Q: What does r²SCAN+rVV10 give for PtAgCl$_6$ in C2/c, #15?
A: The energy above hull is 0.0 meV/atom, the cohesive energy is 2.79 eV/atom, the states at Fermi level is 0.22 per eV per atom, the unenhanced Sommerfeld coefficient is 4.08 mJ/(mol K²), the density is 4.47 g/cm³ and the formation energy with spin-orbit coupling is -0.651 eV/atom.

Q: What does r²SCAN give for Ir$_7$Fe in Fm$\bar{3}$m, #225?
A: The energy above hull is 0.0 meV/atom, the cohesive energy is 6.89 eV/atom, the states at Fermi level is 0.73 per eV per atom, the unenhanced Sommerfeld coefficient is 13.76 mJ/(mol K²), the density is 20.73 g/cm³ and the formation energy with spin-orbit coupling is -0.077 eV/atom.